Simulation summary

compound  symmetry  theory  remark  result
Be₂OTe  P-4m2, no. 115  GGA-PBEsol  doubtful: the cell and its end members may not have kept one structure  excess enthalpy over a mechanical mixture of F-43m BeTe and F-43m BeO 668.3 meV/atom
Al₄AuGdGe₂  R-3m, no. 166  r2SCAN meta-GGA  -  g(EF) 0.19 per eV per atom